Calculated properties

| crystal | symmetry | theory | result |
|---|---|---|---|
| EuSnSi<sub>3</sub>O<sub>9</sub> | P-6c2 | r²SCAN | mean Bader basin volume V<sub>Bader</sub> of Eu 21.1 Å^3; mean Bader basin volume V<sub>Bader</sub> of Sn 9.6 Å^3; mean Bader basin volume V<sub>Bader</sub> of Si 2.8 Å^3; mean Bader basin volume V<sub>Bader</sub> of O 16.2 Å^3 |
| TiCoIrAl intermetallic | F-43m | r²SCAN | mean Bader basin volume V<sub>Bader</sub> of Ti 8.8 Å^3; mean Bader basin volume V<sub>Bader</sub> of Co 14.1 Å^3; mean Bader basin volume V<sub>Bader</sub> of Ir 25.4 Å^3; mean Bader basin volume V<sub>Bader</sub> of Al 5.4 Å^3 |
| rubidium neptunium bromide RbNpBr<sub>6</sub> | C2/m | r2SCAN+rVV10 | mean Bader basin volume V<sub>Bader</sub> of Rb 30.6 Å^3; mean Bader basin volume V<sub>Bader</sub> of Np 18.2 Å^3; mean Bader basin volume V<sub>Bader</sub> of Br 39.7 Å^3 |
| potassium thallium protactinium iodide KTlPaI<sub>6</sub> | P-31c | r2SCAN+rVV10 | mean Bader basin volume V<sub>Bader</sub> of K 22.7 Å^3; mean Bader basin volume V<sub>Bader</sub> of Tl 34.1 Å^3; mean Bader basin volume V<sub>Bader</sub> of Pa 22.5 Å^3; mean Bader basin volume V<sub>Bader</sub> of I 55.5 Å^3 |
| TlVO2F2 | P21/m | r²SCAN | mean Bader basin volume V<sub>Bader</sub> of Tl 27.9 Å^3; mean Bader basin volume V<sub>Bader</sub> of V 6.5 Å^3; mean Bader basin volume V<sub>Bader</sub> of O 15.2 Å^3; mean Bader basin volume V<sub>Bader</sub> of F 14.1 Å^3 |
| C8H7N3OS | P21/c | r2SCAN+rVV10 | mean Bader basin volume V<sub>Bader</sub> of C 9.0 Å^3; mean Bader basin volume V<sub>Bader</sub> of H 6.6 Å^3; mean Bader basin volume V<sub>Bader</sub> of O 16.5 Å^3; mean Bader basin volume V<sub>Bader</sub> of N 13.6 Å^3; mean Bader basin volume V<sub>Bader</sub> of S 21.3 Å^3 |
| La<sub>2</sub>PdAl<sub>7</sub> intermetallic | I4<sub>1</sub>md | r²SCAN | mean Bader basin volume V<sub>Bader</sub> of La 23.3 Å^3; mean Bader basin volume V<sub>Bader</sub> of Pd 32.0 Å^3; mean Bader basin volume V<sub>Bader</sub> of Al 18.4 Å^3 |
| lanthanum gadolinium zirconium oxide La<sub>3</sub>GdZr<sub>4</sub>O<sub>14</sub> | R-3m | r²SCAN | mean Bader basin volume V<sub>Bader</sub> of La 18.1 Å^3; mean Bader basin volume V<sub>Bader</sub> of Gd 15.0 Å^3; mean Bader basin volume V<sub>Bader</sub> of Zr 10.1 Å^3; mean Bader basin volume V<sub>Bader</sub> of O 14.4 Å^3 |
| RaAm(PO<sub>4</sub>)<sub>2</sub> | C2/c | r²SCAN | mean Bader basin volume V<sub>Bader</sub> of Ra 26.8 Å^3; mean Bader basin volume V<sub>Bader</sub> of Am 15.2 Å^3; mean Bader basin volume V<sub>Bader</sub> of P 2.7 Å^3; mean Bader basin volume V<sub>Bader</sub> of O 14.1 Å^3 |
| Sc<sub>4</sub>NiIr<sub>2</sub> intermetallic | R-3m | r²SCAN | mean Bader basin volume V<sub>Bader</sub> of Sc 11.2 Å^3; mean Bader basin volume V<sub>Bader</sub> of Ni 17.6 Å^3; mean Bader basin volume V<sub>Bader</sub> of Ir 32.8 Å^3 |
| Ti2V | P21/m | r²SCAN | mean Bader basin volume V<sub>Bader</sub> of Ti 14.5 Å^3; mean Bader basin volume V<sub>Bader</sub> of V 20.1 Å^3 |
| calcium aluminum oxide Ca<sub>3</sub>AlO | Pm-3m | r²SCAN | mean Bader basin volume V<sub>Bader</sub> of Ca 15.0 Å^3; mean Bader basin volume V<sub>Bader</sub> of Al 50.8 Å^3; mean Bader basin volume V<sub>Bader</sub> of O 16.4 Å^3 |
| sodium thallium thorium chloride NaTlThCl<sub>6</sub> | P-31c | r2SCAN+rVV10 | mean Bader basin volume V<sub>Bader</sub> of Na 9.1 Å^3; mean Bader basin volume V<sub>Bader</sub> of Tl 32.8 Å^3; mean Bader basin volume V<sub>Bader</sub> of Th 20.2 Å^3; mean Bader basin volume V<sub>Bader</sub> of Cl 36.3 Å^3 |
| calcium nickel zinc germanide CaNiZnGe<sub>2</sub> | I-4m2 | r²SCAN | mean Bader basin volume V<sub>Bader</sub> of Ca 13.5 Å^3; mean Bader basin volume V<sub>Bader</sub> of Ni 15.6 Å^3; mean Bader basin volume V<sub>Bader</sub> of Zn 14.6 Å^3; mean Bader basin volume V<sub>Bader</sub> of Ge 21.5 Å^3 |
| ScMg<sub>2</sub>CBi | P4/mmm | r²SCAN | mean Bader basin volume V<sub>Bader</sub> of Sc 11.4 Å^3; mean Bader basin volume V<sub>Bader</sub> of Mg 6.1 Å^3; mean Bader basin volume V<sub>Bader</sub> of C 23.6 Å^3; mean Bader basin volume V<sub>Bader</sub> of Bi 44.2 Å^3 |
| rubidium sodium gallium oxide RbNa<sub>2</sub>GaO<sub>3</sub> | Cmcm | r²SCAN | mean Bader basin volume V<sub>Bader</sub> of Rb 24.3 Å^3; mean Bader basin volume V<sub>Bader</sub> of Na 8.7 Å^3; mean Bader basin volume V<sub>Bader</sub> of Ga 8.9 Å^3; mean Bader basin volume V<sub>Bader</sub> of O 18.0 Å^3 |
| MnAgZn<sub>4</sub> intermetallic | P4/mmm | r²SCAN | mean Bader basin volume V<sub>Bader</sub> of Mn 13.2 Å^3; mean Bader basin volume V<sub>Bader</sub> of Ag 17.3 Å^3; mean Bader basin volume V<sub>Bader</sub> of Zn 14.3 Å^3 |
| BaGa3Sn | I4mm | r²SCAN | mean Bader basin volume V<sub>Bader</sub> of Ba 27.4 Å^3; mean Bader basin volume V<sub>Bader</sub> of Ga 22.3 Å^3; mean Bader basin volume V<sub>Bader</sub> of Sn 30.4 Å^3 |
| Sc<sub>3</sub>Zn<sub>4</sub>Sn<sub>2</sub> intermetallic | C2/m | r²SCAN | mean Bader basin volume V<sub>Bader</sub> of Sc 12.5 Å^3; mean Bader basin volume V<sub>Bader</sub> of Zn 18.7 Å^3; mean Bader basin volume V<sub>Bader</sub> of Sn 29.5 Å^3 |
| OsF7 | P-1 | r2SCAN+rVV10 | mean Bader basin volume V<sub>Bader</sub> of Os 8.3 Å^3; mean Bader basin volume V<sub>Bader</sub> of F 13.4 Å^3 |
| Ca2IrZn | R3m | r2SCAN+rVV10 | mean Bader basin volume V<sub>Bader</sub> of Ca 23.0 Å^3; mean Bader basin volume V<sub>Bader</sub> of Ir 43.4 Å^3; mean Bader basin volume V<sub>Bader</sub> of Zn 20.6 Å^3 |
| Y<sub>3</sub>Cu<sub>3</sub>Al intermetallic | C2/m | r²SCAN | mean Bader basin volume V<sub>Bader</sub> of Y 18.2 Å^3; mean Bader basin volume V<sub>Bader</sub> of Cu 25.5 Å^3; mean Bader basin volume V<sub>Bader</sub> of Al 15.1 Å^3 |
| barium calcium bismuth sulfide Ba<sub>2</sub>Ca<sub>2</sub>Bi<sub>2</sub>S | I4/mmm | r2SCAN+rVV10 | mean Bader basin volume V<sub>Bader</sub> of Ba 32.8 Å^3; mean Bader basin volume V<sub>Bader</sub> of Ca 14.9 Å^3; mean Bader basin volume V<sub>Bader</sub> of Bi 63.4 Å^3; mean Bader basin volume V<sub>Bader</sub> of S 29.6 Å^3 |
| Au<sub>5</sub>In<sub>3</sub> intermetallic | Cmcm | r²SCAN | mean Bader basin volume V<sub>Bader</sub> of Au 22.0 Å^3; mean Bader basin volume V<sub>Bader</sub> of In 17.7 Å^3 |